caesium iodate (CsIO$_{3}$) (#160)
functional: DFT (r2SCAN)
average self-force constant of Cs: 34 N/m
average self-force constant of I: 643 N/m
average self-force constant of O: 201 N/m

AuCs$_{3}$Si$_{4}$ (#59)
functional: DFT (r2SCAN)
electron effective mass: 0.64 mₑ

Pd8Ge2As (C2/m)
functional: DFT (r2SCAN)
remark: metallic, and in good metals electrons carry most of the heat
B/G: 4.91
longitudinal sound velocity: 4.38 km/s
transverse elastic wave velocity v$_{t}$: 1.76 km/s
Debye-averaged speed of sound: 1.99 km/s
T$_{D}$: 239 K
κ$_{min}$: 0.72 W/m·K

Fe$_{3}$MnV$_{4}$ (#123)
functional: DFT (r2SCAN)
unscreened Drude plasma frequency ħω_p: 4.12 eV
minimum unscreened plasma energy over polarizations: 3.10 eV
lowest plasmon energy ħω_pl: 15.75 eV
solar energy absorption of an opaque layer: 43 %
daylight transmittance of a 10 nm film: 25 %
spectral extent of optical hyperbolicity: 0.00 eV